* Al1 Co1 Cu1 W1 (space group P4mm, No. 99): PBEsol+DMFT Sommerfeld parameter γ 6.096 mJ/(mol K²)
* Ru3Ga (space group Fm-3m), on the lattice of Fe3Ga: PBEsol+DMFT Sommerfeld parameter γ 17.900 mJ/(mol K²)